| formula | symmetry | case | theory | result |
|---|---|---|---|---|
| GaNiZrLi | F-43m, #216 | at 600 K | r²SCAN | cutoff frequency for 50% of the phonon heat transport 115 cm-1; cutoff frequency for 90% of the phonon heat transport 171 cm-1 |
| gallium tantalate | C2/m, #12 | conduction electrons | HSE06 with spin–orbit coupling | maximum power factor divided by relaxation time at 300 K 6.8 ×10¹⁰ W/(m K² s); maximum power factor divided by relaxation time at 600 K 16 ×10¹⁰ W/(m K² s); maximum power factor divided by relaxation time at 900 K 25 ×10¹⁰ W/(m K² s) |